Task: estimate the r²SCAN+rVV10 result for the (111) surface of AgBiSe$_2$ (silver bismuth selenide) (#227).
Answer: surface energy 0.58 J/m^2

Task: estimate the r²SCAN+rVV10 result for the (01-18) surface of CuSnCl3 (R-3c).
Answer: surface energy 0.22 J/m^2

Q: What does DFT (r2SCAN) give for the (10$\bar{1}$1) surface of Co$_5$FeGe$_3$ (#193)?
A: The surface energy is 1.67 J/m^2.

Q: What does DFT (r2SCAN) give for the (10$\bar{1}$) surface of CrO$_{24}$Sn$_7$Sr$_8$ (#2)?
A: The surface energy is 1.38 J/m^2.

Task: estimate the r²SCAN+U result for the (11$\bar{2}$0) surface of Ca$_4$NiO$_6$ (#167) (outermost layer 2 Ca, subsurface 2 O).
Answer: surface energy 1.10 J/m^2

Task: estimate the hybrid DFT (HSE06) result for the (10-10) surface of Pd4Cu3Al2 (P-3m1) (10.9 Å film) (remark: doubtful: it includes the strain energy of another functional's geometry).
Answer: surface energy 1.75 J/m^2

Task: estimate the DFT (r2SCAN) result for the (10$\bar{1}$1) surface of AlN$_3$Sc$_4$ (#194).
Answer: surface energy 1.63 J/m^2

Q: What does DFT (r2SCAN) give for the (210) surface of WMo2Tc (Fm-3m)?
A: The surface energy is 3.28 J/m^2.

Q: What does DFT (r2SCAN) give for the (11-1) surface of TcAs4 (P-1)?
A: The surface energy is 0.77 J/m^2.

Task: estimate the r²SCAN+rVV10 result for the (112) surface of As$_2$BaSn$_2$ (#105) (remark: may be polar).
Answer: surface energy 0.68 J/m^2

Q: What does DFT (r2SCAN) give for the (001) surface of Cd$_3$GeLi$_2$Se$_3$Te$_3$ (#1)?
A: The surface energy is 0.27 J/m^2.

Task: estimate the DFT (r2SCAN) result for the (01-12) surface of MoCr7 (R-3m).
Answer: surface energy 2.68 J/m^2

Task: estimate the r²SCAN+rVV10 result for the (102) surface of chalcopyrite CdSnAs2 (I-42d).
Answer: surface energy 0.70 J/m^2

Task: estimate the DFT (r2SCAN) result for the (20$\bar{1}$) surface of In$_2$O$_7$V$_2$ (#12).
Answer: surface energy 0.90 J/m^2

Q: What does DFT (r2SCAN) give for the (133) surface of CuFe$_2$Pd$_6$ (#69)?
A: The surface energy is 1.61 J/m^2.

Q: What does PET-OMAD-S (machine-learned potential) give for the (11-20) surface of ScZrSnC (P63mc) (5.0 Å film)?
A: The surface energy is 1.84 J/m^2.

Task: estimate the DFT-PBEsol result for the (111) surface of Cr3Co2SiC (Fd-3m).
Answer: surface energy 2.84 J/m^2

Q: What does DFT (r2SCAN) give for the (010) surface of La$_4$LiMoO$_{12}$Tc$_2$ (#2) (remark: may be polar)?
A: The surface energy is 1.45 J/m^2.

Task: estimate the DFT (r2SCAN) result for the (110) surface of Lu7AgGe4O20 (P1).
Answer: surface energy 1.01 J/m^2

Q: What does PET-OMat-S (machine-learned potential) give for the (010) surface of C$_6$NbTi$_5$ (#12) (slab thickness = 4.6 Å)?
A: The surface energy is 3.44 J/m^2.

Q: What does DFT (r2SCAN) give for the (013) surface of As$_3$Cu$_2$Gd$_2$O (#11)?
A: The surface energy is 0.96 J/m^2.

Task: estimate the DFT (r2SCAN) result for the (101) surface of Co$_2$Ga$_4$Mn (#123).
Answer: surface energy 1.50 J/m^2

Task: estimate the DFT (r2SCAN) result for the (221) surface of CsCl-type TlI (Pm-3m).
Answer: surface energy 0.15 J/m^2

Task: estimate the DFT (r2SCAN) result for the (100) surface of Co$_5$Ir$_4$ (#139).
Answer: surface energy 2.41 J/m^2

Task: estimate the DFT (r2SCAN) result for the (001) surface of IrRhTi$_2$ (#63) (slab thickness = 8.5 Å).
Answer: surface energy 2.33 J/m^2

Task: estimate the DFT-PBEsol result for the (1$\bar{1}$0) surface of Zn(OH)$_2$·H$_2$O (#1).
Answer: surface energy 0.38 J/m^2

Q: What does DFT (r2SCAN) give for the (111) surface of B19 IrW?
A: The surface energy is 3.22 J/m^2.

Q: What does hybrid DFT (HSE06) give for the (10-10) surface of LaScNi2Sn2 (P-3m1) (3.8 Å film) (remark: doubtful: it includes the strain energy of another functional's geometry)?
A: The surface energy is 1.56 J/m^2.

Task: estimate the PET-OMat-S (machine-learned potential) result for the (11$\bar{2}$0) surface of RbS$_2$Sc (#166) (slab thickness = 9.5 Å).
Answer: surface energy 0.45 J/m^2

Task: estimate the DFT (r2SCAN) result for the (131) surface of BFeSi (#63).
Answer: surface energy 0.95 J/m^2

Task: estimate the DFT (r2SCAN) result for the (010) surface of N$_3$Sc$_2$Ta (#62).
Answer: surface energy 1.40 J/m^2

Q: What does MACE-MPA-0 (machine-learned potential) give for the (001) surface of YScIr (Pnma) (8.6 Å film)?
A: The surface energy is 0.98 J/m^2.